Calculated properties

Q: What does PBEsol on HSE06 bands + spin-orbit coupling give for 3R-silver gallium oxide?
A: The basal-plane hole mobility at 300 K is 27.64 cm²/(V s), the c-axis μp at 300 K is 25.89 cm²/(V s), the mean mobility of holes parallel to the strained plane at 300 K is 27.64 cm²/(V s) and the μh (300 K, perpendicular to the strained plane) is 25.89 cm²/(V s).

Task: estimate the PBEsol on HSE06 bands + spin-orbit coupling result for Al₃PSb₂ (I4̄m2).
Answer: basal-plane hole mobility at 300 K 1020 cm²/(V s), c-axis μp at 300 K 537.6 cm²/(V s), mean mobility of holes parallel to the strained plane at 300 K 1020 cm²/(V s) and μh (300 K, perpendicular to the strained plane) 537.6 cm²/(V s)